DFT results

Compound & Symmetry & Theory & Result \\
\hline
Ba2Au3GaGe4 & P-4m2 & DFT (r2SCAN) & mean atomic volume 22.7 Å3/atom \\
Ti$_3$TaSn$_2$ & Cmmm, #65 & DFT (r2SCAN) & L* value 78; a* 1; colour coordinate b* 6; chroma C* 6 \\
La$_2$TaS$_6$ & P2$_1$/c, #14 & DFT (r2SCAN) & E$_f$ -1.76 eV per atom \\
cerium ditelluride & P4/nmm, #129 & r²SCAN+rVV10 & occupation n_5d per Ce atom 1.9; occupation n_4f per Ce atom 1.3; normalized first moment of the occupied Ce 4f projected density of states about E$_F$ -0.65 eV; occupation n_5s per Te atom 1.7; normalized first moment of the occupied Te 5s projected density of states about E$_F$ -11.39 eV; occupation n_5p per Te atom 4.3 \\